- Br4MgNi in R-3m, rhombohedral: r2SCAN+U+rVV10 valence-band effective DOS at room temperature 2.7e+20 cm⁻³, E(VB) − E(VB−1) in the spin channel of the valence-band maximum 0.00 eV, depth of the opposite-spin valence-band top below the VBM 0.24 eV
- Ga8Ir3Yb3 in Immm, orthorhombic: r2SCAN absolute local spin moment on Yb including SOC 0.15 μ_B, total spin magnetic moment with spin-orbit coupling 0.20 μB per formula unit
- CrMoO3 in R-3: r2SCAN+U V/N 10.8 A^3/atom
- C9H10N4O3 in P-1, triclinic: r2SCAN+rVV10 elastic shear modulus 5.6 GPa, elastic modulus 14.6 GPa, Poisson ratio 0.31, ρ 1.50 g/cm^3, modulus of hydrostatic compression 12.3 GPa, elastic anisotropy (universal index) 3.5